Calculated properties

Within r2SCAN+D3(BJ), gold at the silver position in silver tricyanomethanide (space group Ima2) (1-in-6 replacement) is found to have a substitution energy of 0.6 eV.